At the r2SCAN+D4 level, Hg7O6Cl2 (C2) shows a net magnetic moment of 0.00 μB per formula unit.

At the DFT (LDA) level, Pd5Ni (P4/mmm, #123) shows a net magnetic moment of 2.21 μB per formula unit.

At the DFT-HSE06 level, AgAlO2 (I-42d) shows a net magnetic moment of 0.00 μB per formula unit.

According to r2SCAN+U+rVV10, CrOF (P-3, #147) has a net magnetic moment of 0.00 μB per formula unit.